Formula	Symmetry	System	Method	Density of states within about 0.4 eV of the Fermi level [states/eV per atom]
tetragonal CrPt$_5$P	No. 123	spin polarization neglected	r2SCAN-L	1.195